hexagonal Mg3Ir3Cu2B in P-62m, no. 189 was studied in r²SCAN, where its hull distance equals 54 meV/atom, its crystal binding energy relative to isolated atoms equals 4.85 eV/atom, its density of states at the Fermi level equals 0.37 per eV per atom, its unrenormalised electronic heat capacity coefficient equals 7.83 mJ/(mol K²), its theoretical density equals 10.95 g cm⁻³ and its formation energy per atom including spin-orbit coupling equals -0.340 eV/atom.

MoMn2Si in C2/m was studied in PBEsol+DMFT, where its electronic specific-heat coefficient γ equals 5.100 mJ/(mol K²).